DFT results

Task: estimate the r2SCAN+rVV10 result for Y2TeSe2 (Immm, #71).
Answer: formation energy per atom -2.01 eV/atom